crystal  symmetry  system  expt.  theory  remark  result
NiP  Pbca  -  -  HSE06 + spin-orbit coupling  -  undoped conductivity over relaxation time (300 K) 150 ×10¹⁸ per Ω m s; undoped conductivity over relaxation time (600 K) 150 ×10¹⁸ per Ω m s; undoped conductivity over relaxation time (900 K) 160 ×10¹⁸ per Ω m s
tetragonal NbNiIn  I4mm, #107  -  -  r2SCAN  -  reflectance (450 nm) 50 %; reflectance (550 nm) 56 %; reflectance (633 nm) 50 %; reflectance (650 nm) 49 %
rhombohedral CoFeN2  R3m, #160  -  -  r2SCAN  -  wavelength (dip in reflectance) 480 nm; reflectance (dip in reflectance) 49 %
trigonal InGaGeF6  P3m1, #156  -  -  r2SCAN+rVV10  -  layer thickness between outermost nuclei 3.70 Å; layer strain when freed -0.5 %; layer spacing in the crystal 5.48 Å; shortest contact between layers 3.25 Å
orthorhombic BaNi2Ge2  Pnma, #62  -  -  r2SCAN  -  formation energy -0.5 eV per atom
tetragonal Sr2Ir3AuGa4  P-4m2, #115  -  -  r2SCAN  -  interband ε2 (3 eV) 10; interband ε2 (5 eV) 4.4
Li2Ca3Br8  Cmce  -  -  r2SCAN+rVV10  -  electron effective mass 1.10 electron masses
orthorhombic Mg14CoAlO16  Pmmm, #47  -  -  r2SCAN+U  -  magnetic moment 0.0 μB per atom
orthorhombic InAlN2  Pna21, #33  -  Al0.5In0.5N (alloy, wurtzite, P63mc): optical gap 2.56 eV (film, sputtered on sapphire, degenerate n-type 10^20-10^21 cm-3, Burstein-Moss shifted)  G0W0 with spin-orbit coupling  -  calculated band gap 3.1 eV
tetragonal MgCd4STe4  I-4m2, #119  -  -  PBEsol  -  elastic constant C13 37.67 GPa; elastic constant C33 52.45 GPa; elastic constant C44 18.81 GPa; Poisson's ratio (Hill average) 0.356; longitudinal speed of sound in a polycrystal 3.424 km/s; transverse speed of sound in a polycrystal 1.617 km/s
orthorhombic BaTiO3  C2221, #20  -  -  r2SCAN  -  powder d 1.01 pm/V; largest d with pump and harmonic polarised alike 1.39 pm/V; Miller ratio 0.014 pm/V
orthorhombic Ta6NbW  Cmmm, #65  -  -  r2SCAN  metallic, and in good metals electrons carry most of the heat  bulk over shear modulus 3.21; longitudinal sound speed 4.32 km/s; transverse sound speed 2.03 km/s; mean sound speed 2.28 km/s; Debye temperature 260 K; minimum lattice thermal conductivity 0.69 W/(m K)
tetragonal ScAl4Sb5  I-4, #82  -  -  PBEsol  -  lowest optical phonon at the zone centre (negative if imaginary) 57.48 cm⁻¹; mean electronic relative permittivity 11.90; long-wavelength refractive index (mean over directions) 3.449
Cd3ZnO4  Pm  -  -  PET-OMAD-S (machine-learned potential)  -  volume 15 Å³ per atom
V4AlInC2  P-3m1  2 + 2 superlattice  -  r2SCAN  -  formation energy -0.5 eV per atom
cubic InGa7Sb8  F-43m, #216  -  -  r2SCAN+rVV10  -  specific heat at 300 K 0.243 J/(g K)
InGa3P3As  R3m  -  -  GW (G0W0@r2SCAN)  -  calculated smallest direct gap 1.243 eV
tetragonal RhIr3  I4/mmm, #139  -  -  r2SCAN  -  states at Fermi level with spin-orbit coupling 0.92 per eV per atom; cohesive energy with spin-orbit coupling 6.14 eV/atom
tetragonal TaCr2Ga  P4/mmm, #123  -  -  r2SCAN  -  formation energy 0.0 eV per atom
triclinic OsF7  P-1, #2  -  -  r2SCAN+rVV10  -  nearest neighbours (Os–F) 1.83 Å
hexagonal SrPdPt3B  P6/mmm, #191  -  -  r2SCAN  metallic, and in good metals electrons carry most of the heat  bulk over shear modulus 2.65; longitudinal sound speed 4.26 km/s; transverse sound speed 2.14 km/s; mean sound speed 2.40 km/s; Debye temperature 279 K; minimum lattice thermal conductivity 0.73 W/(m K)
cubic HfSi5N8  F-43m, #216  -  -  PBEsol  -  volume 9 Å³ per atom
Sc0.75Zr0.25Ni2Sn  Fm-3m, #225  random solid solution  -  r2SCAN  -  formation energy -0.5 eV per atom
monoclinic NiTaO4  P2/c, #13  -  -  r2SCAN+U  -  magnetisation 0.19 T
Sr2Ni(SeO3)3  P-1  at 300 K  -  r2SCAN+U  -  frequency below which heat is carried in 100 nm grains (50%) 41 cm-1; frequency below which heat is carried in 100 nm grains (90%) 134 cm-1
trigonal BaZn2As2  P-3m1, #164  -  -  r2SCAN+rVV10  -  density 5.85 g/cm³; energy above competing phases 46 meV/atom; cohesive energy 3.14 eV/atom
orthorhombic Cs4Cu2AuAg  Pmm2, #25  -  -  r2SCAN+SOC  doubtful: it includes the strain energy of another functional's geometry  formation energy 0.1 eV per atom
monoclinic Ba2Au6ZnSn  C2/m, #12  -  -  r2SCAN  -  volume 26 Å³ per atom
tetragonal TiCu4Zn3  P4/mmm, #123  -  -  r2SCAN  -  volume 13 Å³ per atom
hexagonal NbSe2  P63mc, #186  -  NbSe2 (P63/mmc): density 6.3 g/cm³  rev-vdW-DF2  -  density 6.429 g/cm³; mean distance to the nearest neighbour 2.606 Å; lattice constant a 3.456 Å; lattice constant c 25.06 Å; mean distance from the Nb site to its 6 nearest neighbours 2.607 Å
Ta2TiMoSi4  Pmm2  -  -  optB86b-vdW  -  density of states within about 0.2 eV of the Fermi level 0.457 states/eV per atom
hexagonal CoCN2  P63/mmc, #194  -2% biaxial strain in the (0001) plane  -  optB86b-vdW  -  volume 9 Å³ per atom